Compound & Symmetry & Functional & Remark & Result \\
\hline
Zr2B & R-3m & r2SCAN & - & volume of the unit cell (hexagonal axes) 306.4 Å³; number of formula units Z 6; volume per atom 17.02 Å³ \\
InGa3Al2P6 & P3m1 & PET-OMat-S (machine-learned potential) & - & volume of the unit cell 261.1 Å³; number of atoms in the cell 12 \\
trigonal Pt3Pd2Cu & P-3m1, #164 & vdW-DF3-opt2 & - & volume of the unit cell (6 atoms) 87.64 Å³; volume per atom 14.61 Å³ \\
triclinic CuSeO3 & P-1, #2 & r2SCAN+D3(BJ) & not the ground state & volume of the unit cell (10 atoms) 137.6 Å³ \\